Task: estimate the r2SCAN+rVV10 result for hexagonal LiI.
Answer: net moment per formula unit 0.00 μB

Task: estimate the WC result for YMnSi (P4/nmm, #129) (remark: other calculations of this phase find no net moment).
Answer: net moment per formula unit 1.86 μB

Task: estimate the revTPSS result for VOCl (Pmmn, #59) (remark: it relaxed far from the starting structure; in its own antiferromagnetic order).
Answer: net moment per formula unit 0.00 μB

Q: What does PBE+U give for SrCoGeO4 (Pnma, #62)?
A: The net moment per formula unit is 0.00 μB.